{"compound": "BaAl2O3(TeO3)", "space_group": "P-1", "method": "DFT (r2SCAN)", "cell volume (80 atoms) [Å³]": 1144}
{"compound": "ordered Ga0.5Al0.5N", "space_group": "P3m1", "method": "optB88-vdW", "volume of the conventional unit cell [Å³]": 44.99, "number of atoms in the cell": 4}